Calculated properties

Formula  Symmetry  Method  C11 [GPa]  C12 [GPa]  C13 [GPa]  C22 [GPa]  C23 [GPa]  C33 [GPa]
monoclinic Ba1 O8 Ru2  C2/m  r²SCAN  40.2  12.8  31.9  53.6  17.6  84.7